## MgNbRuIr [F-43m]
r2SCAN results
sunlight absorbed by an opaque piece: 43 %
daylight through a 10 nm film: 17 %
mean interband ε2 from 800 to 2500 nm: 32

## HoAsSe [Pnma]
r2SCAN results
sunlight absorbed by an opaque piece: 55 %
daylight through a 10 nm film: 36 %
width of hyperbolic range: 0.00 eV
mean interband ε2 from 800 to 2500 nm: 19

## RuUK2O6 [Fm-3m]
r2SCAN results
sunlight absorbed by an opaque piece: 74 %
daylight through a 10 nm film: 68 %
mean interband ε2 from 800 to 2500 nm: 2.1